Calculated properties

an YAg(100)/NbIr(110) junction was studied in r2SCAN+rVV10, where its work of separation W_sep equals 3.60 J m⁻², its shortest interatomic distance across the interface equals 2.62 Å and its work function of YAg minus that of NbIr equals -1.11 eV.
orthorhombic ScY3Sb2 (Ibam) was studied in r2SCAN+rVV10, where its scandium electric field gradient (V_zz) equals 0.42 ×10²¹ V/m², its η_Q(Sc) equals 0.81, its magnitude of the Sc quadrupole coupling constant equals 2.25 MHz, its highest NQR transition frequency for Sc equals 0.448 MHz, its antimony electric field gradient (V_zz) equals 3.05 ×10²¹ V/m² and its η_Q(Sb) equals 0.59.